Calculated properties

DFT (r2SCAN) run on In₃Ni₂Sc₃ [P6̄2m] finished: L* = 77, CIE 1976 a* coordinate = -3, yellowness (b*) = 2, C* value in CIELAB color space = 3
DFT (r2SCAN) run on Ga₃Sr₃Ge₂ [Cmcm] finished: L* = 74, CIE 1976 a* coordinate = 2, yellowness (b*) = -1, C* value in CIELAB color space = 2
DFT (r2SCAN) run on RhCaSi₂ [Cmcm] finished: L* = 72, CIE 1976 a* coordinate = 6, yellowness (b*) = 5, C* value in CIELAB color space = 8
DFT (r2SCAN) run on Y4CuAl3 [P4/mmm] finished: L* = 79, CIE 1976 a* coordinate = -1, yellowness (b*) = -1, C* value in CIELAB color space = 2
DFT (r2SCAN) run on ScZr [Pnma] finished: L* = 80, CIE 1976 a* coordinate = 2, yellowness (b*) = -3, C* value in CIELAB color space = 4
r²SCAN+rVV10 run on La₄BaSb₅ [Immm] finished: L* = 61, CIE 1976 a* coordinate = 3, yellowness (b*) = -6, C* value in CIELAB color space = 7
DFT (r2SCAN) run on Zn₃La₂Ge₄ [Cmce] finished: L* = 81, CIE 1976 a* coordinate = 1, yellowness (b*) = -1, C* value in CIELAB color space = 1
DFT (r2SCAN) run on CeSbN [P4/nmm] finished: L* = 78, CIE 1976 a* coordinate = -6, yellowness (b*) = 8, C* value in CIELAB color space = 10
DFT (r2SCAN) run on Au₂Cu₃Sr [P6/mmm] finished: L* = 81, CIE 1976 a* coordinate = 0.00, yellowness (b*) = 7, C* value in CIELAB color space = 7
DFT (r2SCAN) run on Fe4Ni3 [P6/mmm] finished: L* = 82, CIE 1976 a* coordinate = 2, yellowness (b*) = -3, C* value in CIELAB color space = 4
DFT (r2SCAN) run on GaIr₂Mg₃ [Fd3̄m] finished: L* = 78, CIE 1976 a* coordinate = 3, yellowness (b*) = 2, C* value in CIELAB color space = 4
DFT (r2SCAN) run on Ni₈Y₃La [R3m] finished: L* = 81, CIE 1976 a* coordinate = -2, yellowness (b*) = 3, C* value in CIELAB color space = 4
DFT (r2SCAN) run on Ni₄La₅ [C2/m] finished: L* = 81, CIE 1976 a* coordinate = 1, yellowness (b*) = 4, C* value in CIELAB color space = 4
r²SCAN+rVV10 run on Bi₂La₇SbN₂ [I4/mmm] finished: L* = 64, CIE 1976 a* coordinate = -4, yellowness (b*) = -6, C* value in CIELAB color space = 7
DFT (r2SCAN) run on Pt₃Ir [R3̄m] finished: L* = 90, CIE 1976 a* coordinate = 0.00, yellowness (b*) = 3, C* value in CIELAB color space = 3
DFT (r2SCAN) run on RhFeSi [P4/nmm] finished: L* = 78, CIE 1976 a* coordinate = -1, yellowness (b*) = -1, C* value in CIELAB color space = 2
DFT (r2SCAN) run on Sc₅S₆ [C2/m] finished: L* = 34, CIE 1976 a* coordinate = 26, yellowness (b*) = -17, C* value in CIELAB color space = 31
DFT (r2SCAN) run on AlPd₅Y₃ [Imma] finished: L* = 77, CIE 1976 a* coordinate = 2, yellowness (b*) = 7, C* value in CIELAB color space = 8
DFT (r2SCAN) run on Al₃RhCo₂ [P4/mmm] finished: L* = 74, CIE 1976 a* coordinate = -1, yellowness (b*) = 6, C* value in CIELAB color space = 6
DFT (r2SCAN) run on Sr2Pd6SiP [R-3m] finished: L* = 74, CIE 1976 a* coordinate = 0.00, yellowness (b*) = -1, C* value in CIELAB color space = 1
DFT (r2SCAN) run on ScHf4Zn5 [P4/mmm] finished: L* = 80, CIE 1976 a* coordinate = -1, yellowness (b*) = 2, C* value in CIELAB color space = 2
DFT (r2SCAN) run on Ni₂YbGe₂ [I4/mmm] finished: L* = 70, CIE 1976 a* coordinate = 7, yellowness (b*) = 4, C* value in CIELAB color space = 8
DFT (r2SCAN) run on YRu4Si2 [P42/mnm] finished: L* = 82, CIE 1976 a* coordinate = 0.00, yellowness (b*) = 2, C* value in CIELAB color space = 2
DFT (r2SCAN) run on HfIrPt [Cmcm] finished: L* = 79, CIE 1976 a* coordinate = 0.00, yellowness (b*) = 2, C* value in CIELAB color space = 2
DFT (r2SCAN) run on Ni5Cu2Al [I4/mmm] finished: L* = 85, CIE 1976 a* coordinate = -1, yellowness (b*) = 4, C* value in CIELAB color space = 4
DFT (r2SCAN) run on PaCoON [P4/mmm] finished: L* = 64, CIE 1976 a* coordinate = -3, yellowness (b*) = 1, C* value in CIELAB color space = 3
DFT (r2SCAN) run on Ca2ZnSi3 [Fmmm] finished: L* = 63, CIE 1976 a* coordinate = 2, yellowness (b*) = -15, C* value in CIELAB color space = 15
DFT (r2SCAN) run on InV₂C [P6₃/mmc] finished: L* = 78, CIE 1976 a* coordinate = 1, yellowness (b*) = 2, C* value in CIELAB color space = 2
DFT (r2SCAN) run on Ca2Rh3IrSi4 [P-4m2] finished: L* = 80, CIE 1976 a* coordinate = 1, yellowness (b*) = 11, C* value in CIELAB color space = 11
DFT (r2SCAN) run on ZnPd₆Co [P4/mmm] finished: L* = 85, CIE 1976 a* coordinate = 2, yellowness (b*) = 3, C* value in CIELAB color space = 3
DFT (r2SCAN) run on V₂CuSe₄ [Fd3̄m] finished: L* = 61, CIE 1976 a* coordinate = -3, yellowness (b*) = -6, C* value in CIELAB color space = 6
DFT (r2SCAN) run on Au₅Sr₃ [Cmcm] finished: L* = 74, CIE 1976 a* coordinate = -6, yellowness (b*) = 3, C* value in CIELAB color space = 6